First-principles data

compound & method & minimum atom–atom distance between film and substrate [Å] \\
\hline
P4mm BaTiO3(210) on Fm-3m Mg2Si(111) & r2SCAN+rVV10 & 1.89 \\